Calculated properties

BiGa3O6 (No. 61) | r²SCAN+rVV10 | net moment: 0.00 μB/formula unit
AgReO4 (I41/a) | r2SCAN meta-GGA | net moment: 0.00 μB/formula unit
BaZr2Si2O (No. 59) | r2SCAN meta-GGA | net moment: 0.00 μB/formula unit
Hf3TiN2 (No. 38) | r2SCAN meta-GGA | net moment: 0.00 μB/formula unit
HgZnSe2 (No. 115) | r²SCAN+rVV10 | net moment: 0.00 μB/formula unit
NaIn2Pb (No. 123) | DFT (PBE) | net moment: 0.00 μB/formula unit
Sc2Co3Ga (No. 194) | HISS | net moment: 3.93 μB/formula unit
FrCu7 (No. 12) | r²SCAN+rVV10 | net moment: 0.00 μB/formula unit
BaPd2S4 (P21/m) | r²SCAN+rVV10 | net moment: 0.00 μB/formula unit
Ti2Cu3 (No. 139) | r2SCAN meta-GGA (remark: the magnetic order is undecided) | net moment: 0.00 μB/formula unit
NaSrScZrZn6 (R3m) | r²SCAN+rVV10 | net moment: 0.00 μB/formula unit
Mo3Co (No. 223) | r2SCAN meta-GGA | net moment: 2.22 μB/formula unit
Ti2Ga3 (P4/m) | r2SCAN meta-GGA | net moment: 0.00 μB/formula unit
TiV2O4 (No. 2) | r²SCAN+U | net moment: 0.00 μB/formula unit
Na3Fe5O9 (No. 15) | r²SCAN+rVV10 | net moment: 0.00 μB/formula unit
TeSe2 (R-3m) | r²SCAN+rVV10 | net moment: 0.00 μB/formula unit